We ran PET-OMat-S (machine-learned potential) on TiNbWN3 (space group Imm2) and found that its conventional cell volume is 123.6 Å³, its number of atoms in the cell is 12 and its volume per atom is 10.30 Å³.
When orthorhombic Sr2CuNi3As4 (space group C222, No. 21) is calculated with PBE, the conventional cell volume (Z = 2) is 369.7 Å³.
We ran r2SCAN+U on orthorhombic LiMnO2 and found that its conventional cell volume is 73.68 Å³, its number of formula units Z is 2 and its volume per atom is 9.210 Å³.
We ran PBEsol on fct CoPt and found that its conventional cell volume is 25.98 Å³ and its number of atoms in the cell is 2.
We ran r2SCAN+rVV10 on In2Se (space group P63/mmc) and found that its conventional cell volume is 164.5 Å³ and its number of formula units Z is 2.
When cubic perovskite CaTiO3 is calculated with PBE, the conventional cell volume is 58.50 Å³, the number of formula units Z is 1 and the volume per atom is 11.70 Å³.
When monoclinic Cs2KIn2I5 (space group C2/m, No. 12) is calculated with N12, the conventional cell volume is 988.5 Å³, the number of atoms in the cell is 20 and the volume per atom is 49.42 Å³.
When trigonal InAl2As2Sb (space group P3m1, No. 156) is calculated with vdW-DF-cx, the conventional cell volume is 164.3 Å³ and the number of atoms in the cell is 6.
When barite-type SrSO4 is calculated with PBEsol, the conventional cell volume (Z = 4) is 304.9 Å³ and the volume per atom is 12.71 Å³.
When cubic CoAl (space group P213, No. 198) is calculated with PBEsol, the conventional cell volume (8 atoms) is 93.83 Å³.
We ran SevenNet-l3i5 (machine-learned potential) on trigonal Na2LiGa3S3Se3 (space group P31c, No. 159) and found that its conventional cell volume is 484.3 Å³ and its number of formula units Z is 2.
When ilmenite CoMnO3 is calculated with SevenNet-l3i5 (machine-learned potential), the conventional cell volume (hexagonal axes, 30 atoms) is 303.0 Å³.
We ran r2SCAN on spinel CuInSnS4 (space group Imma, No. 74) and found that its conventional cell volume is 581.8 Å³ and its number of atoms in the cell is 28.
We ran PET-OMat-S (machine-learned potential) on cubic RuTe2 and found that its conventional cell volume (12 atoms) is 268.8 Å³.
When MgGaSn (space group P-1) is calculated with r2SCAN, the conventional cell volume (Z = 2) is 136.0 Å³ and the volume per atom is 22.66 Å³.
We ran AM05 on tetragonal BaIn2Ga2 (space group I4/mmm, No. 139) and found that its conventional cell volume is 254.8 Å³ and its number of formula units Z is 2.
When Tl2Po2O5 (space group I-4m2) is calculated with r2SCAN+rVV10, the conventional cell volume is 696.6 Å³ and the number of atoms in the cell is 36.
We ran r2SCAN on cubic TaCoNiGa (space group F-43m, No. 216) (remark: doubtful: a missing or small moment may come from starting with too little spin, or none) and found that its conventional cell volume (16 atoms) is 205.6 Å³.
We ran HSE06 on cubic Rb2Mg2O3 (space group I213, No. 199) and found that its conventional cell volume (Z = 4) is 624.7 Å³.
When Ta3W2Ru5 (space group P4/mmm) is calculated with PBEsol, the conventional cell volume (Z = 1) is 151.4 Å³ and the volume per atom is 15.14 Å³.
We ran PBEsol on hexagonal ZrMnGaC (space group P-6m2, No. 187) and found that its conventional cell volume (8 atoms) is 108.1 Å³.
We ran r2SCAN+rVV10 on In3Te4Br (space group C2) and found that its conventional cell volume is 580.6 Å³ and its number of formula units Z is 2.
We ran r2SCAN on tetragonal AgGaS2 (space group P42/mbc, No. 135) and found that its conventional cell volume is 330.1 Å³ and its number of atoms in the cell is 16.
When tetragonal Mg4CuAg (space group P4/mmm, No. 123) is calculated with HSE06, the conventional cell volume (Z = 1) is 113.0 Å³ and the volume per atom is 18.83 Å³.